C12H22N2O3S [Pc] by r2SCAN+rVV10 -> distance between the nearest hydrogen and nitrogen atoms 1.01 Å, distance between the nearest carbon and hydrogen atoms 1.08 Å, distance between the nearest carbon and nitrogen atoms 1.36 Å, shortest C–C distance 1.38 Å, distance between the nearest oxygen and sulfur atoms 1.46 Å